Calculated properties

Compound  Symmetry  Method  Result
rocksalt lithium chloride  Fm-3m  r2SCAN meta-GGA  unit cell volume 132.0 Å³; number of formula units Z 4
In4Ga2ScAlN8  C2  GFN1-xTB (tight binding)  unit cell volume 433.8 Å³; number of formula units Z 2
AgAuPt2  P2/m  SevenNet-0 (machine-learned potential)  unit cell volume (4 atoms) 66.55 Å³
Th2S3  Pnma  HSE06+D3  unit cell volume 443.4 Å³; number of atoms in the cell 20